First-principles data

r2SCAN+U run on MnPtF6 (R-3) finished: molar heat capacity at constant volume at 50 K = 36.0 J/(mol K), molar heat capacity at constant volume at 100 K = 84.0 J/(mol K), molar heat capacity at constant volume at 200 K = 139.2 J/(mol K), molar heat capacity at constant volume at 298 K = 164.8 J/(mol K), molar heat capacity at constant volume at 600 K = 189.6 J/(mol K), molar heat capacity at constant volume at 1000 K = 196.0 J/(mol K)
r2SCAN+U run on BaCo2V2O8 (I41/acd) finished: molar heat capacity at constant volume at 50 K = 39 J/(mol K), molar heat capacity at constant volume at 100 K = 110 J/(mol K), molar heat capacity at constant volume at 200 K = 200 J/(mol K), molar heat capacity at constant volume at 298 K = 246 J/(mol K), molar heat capacity at constant volume at 600 K = 298 J/(mol K), molar heat capacity at constant volume at 1000 K = 313 J/(mol K)
r2SCAN run on CuSO4·H2O (P-1) finished: molar heat capacity at constant volume at 50 K = 22.5 J/(mol K), molar heat capacity at constant volume at 100 K = 54.9 J/(mol K), molar heat capacity at constant volume at 200 K = 99.9 J/(mol K), molar heat capacity at constant volume at 298 K = 128.7 J/(mol K), molar heat capacity at constant volume at 600 K = 174.6 J/(mol K), molar heat capacity at constant volume at 1000 K = 196.2 J/(mol K); vs experiment: heat capacity 134 J/(mol K) for CuSO4(H2O)
r2SCAN run on CaMgSn (P4/nmm) finished: molar heat capacity at constant volume at 50 K = 24.9 J/(mol K), molar heat capacity at constant volume at 100 K = 51.0 J/(mol K), molar heat capacity at constant volume at 200 K = 67.2 J/(mol K), molar heat capacity at constant volume at 298 K = 71.1 J/(mol K), molar heat capacity at constant volume at 600 K = 73.8 J/(mol K), molar heat capacity at constant volume at 1000 K = 74.4 J/(mol K)
r2SCAN run on double perovskite Sr2SmSbO6 finished: molar heat capacity at constant volume at 50 K = 42 J/(mol K), molar heat capacity at constant volume at 100 K = 101 J/(mol K), molar heat capacity at constant volume at 200 K = 170 J/(mol K), molar heat capacity at constant volume at 298 K = 203 J/(mol K), molar heat capacity at constant volume at 600 K = 235 J/(mol K), molar heat capacity at constant volume at 1000 K = 244 J/(mol K)
r2SCAN run on Y2HfO5 (Pnma) finished: molar heat capacity at constant volume at 50 K = 28.0 J/(mol K), molar heat capacity at constant volume at 100 K = 71.2 J/(mol K), molar heat capacity at constant volume at 200 K = 129.6 J/(mol K), molar heat capacity at constant volume at 298 K = 158.4 J/(mol K), molar heat capacity at constant volume at 600 K = 187.2 J/(mol K), molar heat capacity at constant volume at 1000 K = 194.4 J/(mol K)
r2SCAN run on quasi-skutterudite Ca3Co4Sn13 finished: molar heat capacity at constant volume at 50 K = 216 J/(mol K), molar heat capacity at constant volume at 100 K = 374 J/(mol K), molar heat capacity at constant volume at 200 K = 460 J/(mol K), molar heat capacity at constant volume at 298 K = 480 J/(mol K), molar heat capacity at constant volume at 600 K = 494 J/(mol K), molar heat capacity at constant volume at 1000 K = 498 J/(mol K)
r2SCAN run on ordered ZnSe0.2S0.8 (P3m1) finished: molar heat capacity at constant volume at 50 K = 12.6 J/(mol K), molar heat capacity at constant volume at 100 K = 27.0 J/(mol K), molar heat capacity at constant volume at 200 K = 41.2 J/(mol K), molar heat capacity at constant volume at 298 K = 45.6 J/(mol K), molar heat capacity at constant volume at 600 K = 48.8 J/(mol K), molar heat capacity at constant volume at 1000 K = 49.4 J/(mol K)
r2SCAN run on YBiV2O8 (I-4m2) finished: molar heat capacity at constant volume at 50 K = 44 J/(mol K), molar heat capacity at constant volume at 100 K = 110 J/(mol K), molar heat capacity at constant volume at 200 K = 187 J/(mol K), molar heat capacity at constant volume at 298 K = 227 J/(mol K), molar heat capacity at constant volume at 600 K = 274 J/(mol K), molar heat capacity at constant volume at 1000 K = 289 J/(mol K)
r2SCAN run on α-NbPt3 finished: molar heat capacity at constant volume at 50 K = 37.6 J/(mol K), molar heat capacity at constant volume at 100 K = 73.6 J/(mol K), molar heat capacity at constant volume at 200 K = 92.0 J/(mol K), molar heat capacity at constant volume at 298 K = 96.0 J/(mol K), molar heat capacity at constant volume at 600 K = 98.8 J/(mol K), molar heat capacity at constant volume at 1000 K = 99.6 J/(mol K)
r2SCAN+U run on MgMnO3 (Pnma) finished: molar heat capacity at constant volume at 50 K = 5.5 J/(mol K), molar heat capacity at constant volume at 100 K = 25.5 J/(mol K), molar heat capacity at constant volume at 200 K = 66.5 J/(mol K), molar heat capacity at constant volume at 298 K = 90.0 J/(mol K), molar heat capacity at constant volume at 600 K = 114.0 J/(mol K), molar heat capacity at constant volume at 1000 K = 120.5 J/(mol K)
r2SCAN run on AgVO3 (R-3) finished: molar heat capacity at constant volume at 50 K = 22.5 J/(mol K), molar heat capacity at constant volume at 100 K = 47.0 J/(mol K), molar heat capacity at constant volume at 200 K = 79.0 J/(mol K), molar heat capacity at constant volume at 298 K = 96.5 J/(mol K), molar heat capacity at constant volume at 600 K = 115.5 J/(mol K), molar heat capacity at constant volume at 1000 K = 121.0 J/(mol K)
r2SCAN+rVV10 run on monoclinic GeAs finished: molar heat capacity at constant volume at 50 K = 14.0 J/(mol K), molar heat capacity at constant volume at 100 K = 29.6 J/(mol K), molar heat capacity at constant volume at 200 K = 42.6 J/(mol K), molar heat capacity at constant volume at 298 K = 46.4 J/(mol K), molar heat capacity at constant volume at 600 K = 49.0 J/(mol K), molar heat capacity at constant volume at 1000 K = 49.6 J/(mol K)
r2SCAN+U run on double perovskite Ba2CoReO6 finished: molar heat capacity at constant volume at 50 K = 44 J/(mol K), molar heat capacity at constant volume at 100 K = 104 J/(mol K), molar heat capacity at constant volume at 200 K = 175 J/(mol K), molar heat capacity at constant volume at 298 K = 208 J/(mol K), molar heat capacity at constant volume at 600 K = 237 J/(mol K), molar heat capacity at constant volume at 1000 K = 245 J/(mol K)
r2SCAN run on ordered Mg0.125Zn0.875O (Cm) finished: molar heat capacity at constant volume at 50 K = 7.2 J/(mol K), molar heat capacity at constant volume at 100 K = 17.2 J/(mol K), molar heat capacity at constant volume at 200 K = 31.6 J/(mol K), molar heat capacity at constant volume at 298 K = 39.4 J/(mol K), molar heat capacity at constant volume at 600 K = 46.8 J/(mol K), molar heat capacity at constant volume at 1000 K = 48.8 J/(mol K)
r2SCAN run on RaAc2PtO5 (P4/mbm) finished: molar heat capacity at constant volume at 50 K = 62.1 J/(mol K), molar heat capacity at constant volume at 100 K = 117.0 J/(mol K), molar heat capacity at constant volume at 200 K = 171.0 J/(mol K), molar heat capacity at constant volume at 298 K = 194.4 J/(mol K), molar heat capacity at constant volume at 600 K = 215.1 J/(mol K), molar heat capacity at constant volume at 1000 K = 221.4 J/(mol K)
r2SCAN run on Hf(P2S6)2 (I41/a) finished: molar heat capacity at constant volume at 50 K = 94 J/(mol K), molar heat capacity at constant volume at 100 K = 192 J/(mol K), molar heat capacity at constant volume at 200 K = 303 J/(mol K), molar heat capacity at constant volume at 298 K = 354 J/(mol K), molar heat capacity at constant volume at 600 K = 403 J/(mol K), molar heat capacity at constant volume at 1000 K = 416 J/(mol K)
r2SCAN run on CaGe(PO4)2 (C2/c) finished: molar heat capacity at constant volume at 50 K = 20 J/(mol K), molar heat capacity at constant volume at 100 K = 70 J/(mol K), molar heat capacity at constant volume at 200 K = 145 J/(mol K), molar heat capacity at constant volume at 298 K = 192 J/(mol K), molar heat capacity at constant volume at 600 K = 257 J/(mol K), molar heat capacity at constant volume at 1000 K = 282 J/(mol K)
r2SCAN+rVV10 run on BiSiTe3 (P-31m) finished: molar heat capacity at constant volume at 50 K = 64.0 J/(mol K), molar heat capacity at constant volume at 100 K = 92.5 J/(mol K), molar heat capacity at constant volume at 200 K = 111.5 J/(mol K), molar heat capacity at constant volume at 298 K = 118.0 J/(mol K), molar heat capacity at constant volume at 600 K = 123.0 J/(mol K), molar heat capacity at constant volume at 1000 K = 124.0 J/(mol K)
r2SCAN run on γ′-Ni3Al (Pm-3m) finished: molar heat capacity at constant volume at 50 K = 11.6 J/(mol K), molar heat capacity at constant volume at 100 K = 45.2 J/(mol K), molar heat capacity at constant volume at 200 K = 78.8 J/(mol K), molar heat capacity at constant volume at 298 K = 89.2 J/(mol K), molar heat capacity at constant volume at 600 K = 97.2 J/(mol K), molar heat capacity at constant volume at 1000 K = 98.8 J/(mol K); vs experiment: heat capacity 100 J/(mol K)
r2SCAN run on Na5Tb4Si4O16F (I-4) finished: molar heat capacity at constant volume at 50 K = 96 J/(mol K), molar heat capacity at constant volume at 100 K = 261 J/(mol K), molar heat capacity at constant volume at 200 K = 453 J/(mol K), molar heat capacity at constant volume at 298 K = 555 J/(mol K), molar heat capacity at constant volume at 600 K = 678 J/(mol K), molar heat capacity at constant volume at 1000 K = 720 J/(mol K)
r2SCAN run on alpha-quartz SiO2 (P3221) finished: molar heat capacity at constant volume at 50 K = 6.0 J/(mol K), molar heat capacity at constant volume at 100 K = 15.9 J/(mol K), molar heat capacity at constant volume at 200 K = 32.4 J/(mol K), molar heat capacity at constant volume at 298 K = 44.1 J/(mol K), molar heat capacity at constant volume at 600 K = 62.1 J/(mol K), molar heat capacity at constant volume at 1000 K = 69.6 J/(mol K); vs experiment: heat capacity 44.7 J/(mol K) (low quartz, 298 K)
r2SCAN+rVV10 run on Mg2Ga2Se2S3 (P-3m1) finished: molar heat capacity at constant volume at 50 K = 47.7 J/(mol K), molar heat capacity at constant volume at 100 K = 118.8 J/(mol K), molar heat capacity at constant volume at 200 K = 183.6 J/(mol K), molar heat capacity at constant volume at 298 K = 204.3 J/(mol K), molar heat capacity at constant volume at 600 K = 218.7 J/(mol K), molar heat capacity at constant volume at 1000 K = 222.3 J/(mol K)
r2SCAN+rVV10 run on Cu(HSeO3)2·2H2O (P21/c) finished: molar heat capacity at constant volume at 50 K = 48 J/(mol K), molar heat capacity at constant volume at 100 K = 112 J/(mol K), molar heat capacity at constant volume at 200 K = 196 J/(mol K), molar heat capacity at constant volume at 298 K = 246 J/(mol K), molar heat capacity at constant volume at 600 K = 323 J/(mol K), molar heat capacity at constant volume at 1000 K = 360 J/(mol K)